formula; space group; functional; result
RbLiCdO2; C2/m; PBEsol; "unit cell volume (20 atoms) 320.1 Å³; volume per atom 16.01 Å³"
Li₂NbO₆Ta; R3; SevenNet-0 (machine-learned potential); cell volume V (hexagonal axes, 30 atoms) 329.7 Å³
Ag2OF; P21/c; r2SCAN; volume of the unit cell (Z = 4) 225.1 Å³
BaMg₆N₆Sr₂; P-31m; mBEEF; unit cell volume (15 atoms) 221.7 Å³
ScTaV₄; F-43m; PET-OMat-S (machine-learned potential); "unit-cell volume (24 atoms) 379.0 Å³; volume per atom 15.79 Å³"
V₄W₃; R-3m; MACE-MPA-0 (machine-learned potential); unit cell volume (hexagonal axes, Z = 3) 307.0 Å³
ClCs₃O; P6₃/mmc; SevenNet-l3i5 (machine-learned potential); unit cell volume (Z = 2) 384.1 Å³
GaHf₂P; Cmcm; BEEF-vdW; "conventional cell volume (Z = 4) 294.5 Å³; volume per atom 18.41 Å³"